DFT results

Compound	Symmetry	Theory	Remark	Result
B2 MgAg	-	PBE	-	unit cell volume (Z = 1) 37.07 Å³; volume per atom 18.54 Å³
AgAu5Zn2	I4/mmm, tetragonal	PBEsol	-	cell volume V (16 atoms) 259.1 Å³
CuZnO2	P3m1, trigonal	SevenNet-0 (machine-learned potential)	-	conventional cell volume (12 atoms) 144.5 Å³; volume per atom 12.04 Å³
K2PdH4	I4/mmm, tetragonal	r2SCAN	-	volume of the conventional unit cell (Z = 2) 259.0 Å³
Li4BeAs2	R3m, rhombohedral	r2SCAN	-	unit cell volume (hexagonal axes, Z = 3) 302.0 Å³; volume per atom 14.38 Å³
HfZrTiN3	Imm2, orthorhombic	PET-OMAD-S (machine-learned potential)	-	volume of the unit cell 130.5 Å³; number of atoms in the cell 12
Ag2TaNbO6	R3, rhombohedral	PBE	-	unit cell volume (hexagonal axes, 30 atoms) 375.5 Å³
InAl3N4	I-42m	r2SCAN	-	conventional cell volume 184.5 Å³; number of formula units Z 2
MgTa2O6 (magnesium tantalate)	C2/m, monoclinic	HSE06	-	unit cell volume 222.9 Å³; number of formula units Z 2
KPbCrF6	F-43m, cubic	r²SCAN+U	-	cell volume V 499.3 Å³; number of formula units Z 4
SrSe2	C2/c, monoclinic	PET-OMAD-S (machine-learned potential)	-	unit-cell volume 334.8 Å³; number of formula units Z 4
VWNi6	Pmm2	r2SCAN	-	cell volume V 89.92 Å³; number of formula units Z 1; volume per atom 11.24 Å³
germanium-II	-	PBEsol	-	volume of the unit cell (4 atoms) 74.16 Å³
WN (tungsten mononitride)	Pnma, orthorhombic	MACE-MPA-0 (machine-learned potential)	doubtful	volume of the conventional unit cell (8 atoms) 79.55 Å³; volume per atom 9.944 Å³
BeHF	I2_12_12_1, orthorhombic	r2SCAN	-	unit cell volume (12 atoms) 124.4 Å³
Co3Ru3Ge2Si	P-62m	HISS	doubtful: the cell isn't fully relaxed	cell volume (9 atoms) 120.0 Å³; volume per atom 13.33 Å³